First-principles data

La11Se8S8 (space group C2) by DFT-r2SCAN => net moment 0.00 μB/atom
Co4Pt (space group I4/m) by PBEsol+SOC => net moment 1.40 μB/atom
SrMgZn, (001) film, about 8 Å thick (on the ordered crystal's own axes), with Eu for the outermost Sr by DFT-PBEsol => net moment 2.38 μB/atom
LaAg2CuF8 (space group P-1) by DFT-r2SCAN => net moment 0.00 μB/atom